Calculated properties

compound	symmetry	system	theory	lowest optical phonon frequency at Γ (imaginary shown as negative) [cm^-1]
GaB4P5	R3m	-	PET-OMat-S (machine-learned potential)	91.54
BiLa2O2	I4/mmm	(001) in-plane biaxial strain of +1.6%	DFT-PBEsol	58.54
Mg4HgSTe4	R3m	-	DFT-PBEsol	19.21
AlCoMn2	F-43m	[001] axis strained uniaxially by -0.5%	DFT (r2SCAN)	168.2